Formula & Symmetry & Theory & Result \\
\hline
MgAuP & #194 & DFT-r2SCAN & cell volume 109.1 Å³; number of formula units Z 2; volume per atom 18.18 Å³ \\
Ag$_{4}$CuAuV$_{2}$Te$_{8}$ & #119 & DFT-PBEsol & cell volume (32 atoms) 938.0 Å³; volume per atom 29.31 Å³ \\